Calculated properties

Ti4InAlN2 (space group P-3m1, #164) was studied in Boltzmann equation in r²SCAN+rVV10, where its mean phonon Γ/ω (r2SCAN+vdW, 300 K) equals 0.5 %.
Within Boltzmann equation in r²SCAN+rVV10, Ca2CdBi2 (space group Pm, #6) (temperature: 300) is found to have a mean phonon Γ/ω (r2SCAN+vdW, 300 K) of 3.5 % and a coherence fraction κC/(κP + κC) at room temperature in vdW-corrected r2SCAN of 35 %.